At the DFT (r2SCAN) level, CaHf3Zr2N6 (C2/m) shows a theoretical E$_{gap}$ of 0.00 eV.
At the hybrid DFT (HSE06) level, ordered Ba₀.₅Sr₀.₅AuAs₀.₅P₀.₅ (C222₁) shows a theoretical E$_{gap}$ of 0.00 eV.
According to SCAN, AlAs$_{3}$BGa (Imm2) has a theoretical E$_{gap}$ of 0.95 eV.
According to hybrid DFT (HSE06), I$_{6}$KMnSb (P312) has a theoretical E$_{gap}$ of 3.04 eV.
At the hybrid DFT (HSE06) level, F$_{4}$MgSn (C2) shows a theoretical E$_{gap}$ of 4.45 eV.
According to hybrid DFT (HSE06), B$_{4}$GaInN$_{6}$ (Cm) has a theoretical E$_{gap}$ of 1.83 eV.
According to r2SCAN+D3(BJ), C$_{20}$H$_{14}$P$_{2}$O$_{2}$ (P$\bar{1}$) (remark: doubtful: the cell isn't fully relaxed) has a theoretical E$_{gap}$ of 1.50 eV.
According to DFT (r2SCAN), CuLuS$_{2}$ (P3m1) has a theoretical E$_{gap}$ of 1.63 eV.